DFT results

rhombohedral AlLaO₃ in R3̄c, at 600 K | r²SCAN | lattice thermal conductivity 5.4 W/mK | κ_L (isotopically pure) 5.4 W/mK | lattice thermal conductivity κ_L for 100 nm grains 5.1 W/mK | thermal diffusivity of the lattice 1.6 mm²/s | C_V 3.50 MJ/(m³ K) | heat-capacity-weighted relative anharmonic linewidth (% of phonon frequency) 4.6
GaZn₂AgTe₄ in I4̄2m, at 300 K | r2SCAN+rVV10 | lattice thermal conductivity 4.5 W/mK | κ_L (isotopically pure) 4.5 W/mK | lattice thermal conductivity κ_L for 100 nm grains 2.2 W/mK | thermal diffusivity of the lattice 3.3 mm²/s | C_V 1.37 MJ/(m³ K) | heat-capacity-weighted relative anharmonic linewidth (% of phonon frequency) 1.5